DFT-r2SCAN run on Ba4O6Zr [R-3c] finished: magnetic moment = 0.00 μB/atom
DFT-r2SCAN run on SrYPd2 [P4/mmm] finished: magnetic moment = 0.00 μB/atom
DFT-r2SCAN run on Nd2O9Ti3 [Pnma] (remark: 4f moments left out) finished: magnetic moment = 0.00 μB/atom
DFT-r2SCAN run on BaLaNi2P2 [P6_3/mmc] finished: magnetic moment = 0.00 μB/atom
DFT-PBEsol run on BaMg2Se3 [Cc] finished: magnetic moment = 0.00 μB/atom
DFT-r2SCAN run on Au2O6Pd3Rb8 [Pmmm] finished: magnetic moment = 0.00 μB/atom
DFT-r2SCAN run on Fe4O11Sr4 [Pmmm] finished: magnetic moment = 0.00 μB/atom
r2SCAN+rVV10 run on LiTlTe2 [I-42d] finished: magnetic moment = 0.00 μB/atom
DFT-r2SCAN run on K2O4U [I4/mmm] finished: magnetic moment = 0.00 μB/atom
DFT-r2SCAN run on CaMgN4Zr2 [R-3m] finished: magnetic moment = 0.00 μB/atom
r2SCAN+U run on NaNdO4V [P-42_1m] (remark: 4f moments left out) finished: magnetic moment = 0.00 μB/atom
DFT-r2SCAN run on HfMn2Si2 [Pbcm] finished: magnetic moment = 0.00 μB/atom